Calculated properties

Formula; Space group; System; Method; Remark; Result; experimental value
tetragonal Ta3Pb; P4/mmm; -; DFT-r2SCAN; -; min. optical phonon freq. at Γ (imag. as negative) 109.4 cm^-1; -
rhombohedral LiSr3Be3(BO3)3F4; R3m; -; DFT-r2SCAN; -; "E_hull 50 meV/atom; cohesive energy per atom 6.05 eV atom⁻¹; crystal density 3.48 g cm⁻³"; -
monoclinic C13H9ClOS; P21; -; r2SCAN+rVV10; -; "E_hull 230 meV/atom; cohesive energy per atom 5.18 eV atom⁻¹; crystal density 1.54 g cm⁻³"; -
orthorhombic V3SiC; Cmcm; -; DFT-r2SCAN; metallic, and in good metals electrons carry most of the heat; "Pugh's ductility index (B/G) 1.84; longitudinal wave velocity 8.42 km s⁻¹; transverse elastic wave velocity v_t 4.73 km s⁻¹; average acoustic velocity 5.26 km s⁻¹; Debye temperature (Θ_D) 695 K; κ_L,min 2.0 W/m-K"; -
Hf6AlSn; P4/mmm; -; DFT-r2SCAN; -; enthalpy of formation -0.25 eV atom⁻¹; -
orthorhombic BaCdS2; Pnma; -; r2SCAN+rVV10; -; "modulus of rigidity (G) 23 GPa; modulus of elasticity 60 GPa"; -
triclinic Rb3Fe2I8; P1; -; r2SCAN+U+rVV10; -; maximum local spin magnetic moment μ_spin within a sphere 3.82 μ_B; -
triclinic C12OBr10; P-1; -; r2SCAN+rVV10; -; "mean C Bader volume 9.3 Å³; mean O Bader volume 12.9 Å³; mean Br Bader volume 33.4 Å³"; -
monoclinic Cr2F5; C2/c; -; r2SCAN+U; -; "dE_g/dP -16.1 meV/GPa; calculated derivative of the band gap with respect to ln V 0.70 eV; calculated direct-gap volume deformation potential a_V 0.64 eV; logarithmic derivative of the magnetic moment with respect to volume 0.02; incompressibility K 43.5 GPa"; -
hexagonal V4AuSnC2; P-6m2; -; DFT-r2SCAN; -; "ħω_p 2.52 eV; r.m.s. Fermi speed 2.28 ×10⁵ m/s; ρ_0 × λ 19.4 ×10⁻¹⁶ Ω m²; minimum unscreened plasma frequency 1.72 eV; plasma frequency along the direction where it is highest 2.83 eV; resistivity scaling figure of merit ρλ for the best axis 15.4 ×10⁻¹⁶ Ω m²"; -
tetragonal MgTi2Rh; P4mm; at 6 GPa; DFT-PBEsol; -; V/N 15.4 Å3/atom; -
Cr2Ni3Rh4; C2/m; -; DFT-r2SCAN; -; net spin moment 0.17 μB per atom; -
orthorhombic HfTi2O6; Pbcn; -; DFT-HSE06; -; "optical dielectric constant 5.15; lowest Γ-point optical vibrational wavenumber 66 cm^-1; wavenumber of the highest vibrational mode at the Brillouin zone center with TO–LO splitting 846 cm^-1"; -
monoclinic GaCr5Se8; C2/m; -; DFT-r2SCAN; -; μ_0M 0.58 T; -
monoclinic BaLa2BeO5; P21/c; -; DFT-r2SCAN; -; "avg. Bader charge (Ba) 1.52 e; avg. Bader charge (La) 2.10 e; avg. Bader charge (Be) 1.74 e; avg. Bader charge (O) -1.49 e"; -
Al4CO4; Cmc21; holes; HSE06 with spin–orbit coupling; The holes are so heavy that they may hop rather than move in bands, which the calculation assumes; "thermopower at 900 K for a doping level of 1e+18 cm⁻³ 880 uV/K; thermopower at 900 K for a doping level of 1e+19 cm⁻³ 682 uV/K; thermopower at 900 K for a doping level of 1e+20 cm⁻³ 483 uV/K; thermopower at 900 K for a doping level of 1e+21 cm⁻³ 284 uV/K"; -
Mg2ZnO3; Cmc21; Al on Zn's site; r2SCAN with HSE06 band edges; further charges may be stable; "ε(0/+) − E_v 4.19 eV; donor ionization energy (0/+) 0.11 eV"; -
cubic HfRhBi; F-43m; -; DFT (LDA); -; min. optical phonon freq. at Γ (imag. as negative) 140.0 cm^-1; -
orthorhombic Y3MgCu2AgIn2; Amm2; -; DFT-r2SCAN; -; enthalpy of formation -0.40 eV atom⁻¹; -
orthorhombic PF3; Ama2; at 2 GPa; HSE06+D3; doubtful; m_h* (harmonic average over directions) 5.480 mₑ; -
monoclinic CuIn7Ga8Al16O48; C2; -; DFT-r2SCAN; -; enthalpy of formation -2.48 eV atom⁻¹; -
tetragonal ZrFe4P2; P42/mnm; -; DFT-r2SCAN; -; "F_vib including zero-point energy at 50 K 42 meV/atom; F_vib including zero-point energy at 100 K 40 meV/atom; F_vib including zero-point energy at 200 K 26 meV/atom; F_vib including zero-point energy at 298 K 3 meV/atom; F_vib including zero-point energy at 600 K -110 meV/atom; F_vib including zero-point energy at 1000 K -317 meV/atom"; -
L12 Ni3Sn; -; (110) surface, top layer a half-occupied layer of Ni, then NiSn; DFT-r2SCAN; -; surface formation energy 1.86 J/m2; -
trigonal Zr3S3Se2Te; P3m1; -2.4% biaxial strain in the (0001) plane, other dimensions held; DFT (LDA); -; "mean density of states in a window of roughly ±0.2 eV centred on E_F 0.223 states/eV per atom; ΔE vs. the undeformed cell 13.41 meV/atom; mean in-plane stress (negative in compression) -3.904 GPa"; -
Cu2FeGeS4; I-42m; -; DFT-r2SCAN; -; bulk elastic modulus 82 GPa; -
monoclinic Pb2Bi2O7; Cm; -; r2SCAN shifted to the HSE06 gap; -; "refractive index at 589 nm for light polarized at 29° to a 2.67; real part of the refractive index for E ∥ b at 589 nm 2.72; refractive index at 589 nm at 32° to the c axis 2.74"; -
SbAsTe3; C2/m; (001) surface, ending in As over Te, from the bulk band edges; r2SCAN+rVV10; -; valence band maximum below the vacuum level 4.69 eV; -
trigonal VWSiC3; P3m1; -; DFT-HSE06; -; calculated bandgap energy 0.00 eV; -
orthorhombic IrPTe; Pbca; -; DFT-r2SCAN; -; "E_hull 36 meV/atom; cohesive energy per atom 4.81 eV atom⁻¹; crystal density 10.25 g cm⁻³; ΔH_f (incl. SOC) -0.534 eV atom⁻¹"; -
cubic TiRhPtCu; F-43m; -; DFT-r2SCAN; -; N(E_F) 0.28 per eV per atom; -
trirutile ZnTa2O6; -; substitutional calcium impurity at the tantalum site (Ca_Ta), 1 in 8; DFT-HSE06; -; "calculated widest gap in the density of states around E_F 2.278 eV; calculated energy separation between the highest filled and lowest empty states 0.000 eV; total magnetic moment per cell 2.988 μ_B; maximum atom-resolved spin moment 0.450 μ_B"; undoped ZnTa2O6 (Pbcn): band gap = 4.36 eV
Ti3FeIrGa3; P-6; -; DFT-HSE06; -; "polycrystalline longitudinal sound velocity 5.689 km s⁻¹; S-wave velocity of the polycrystalline material 3.135 km s⁻¹; θ_D from the mean sound velocity 422.8 K"; -